Simulation summary

formula	space group	theory	net magnetic moment [μB per atom]
MgRh6B4	P-6m2	r2SCAN	0.00
MgHfAl2 intermetallic	P4/mmm	r2SCAN	0.00